Computed values

Task: estimate the HSE06 result for BaSrSbCl [R3m].
Answer: unit cell volume (hexagonal axes) 456.0 Å³ and number of formula units Z 3

Task: estimate the r2SCAN+rVV10 result for FrRbS2 [Imm2].
Answer: volume of the unit cell (8 atoms) 323.9 Å³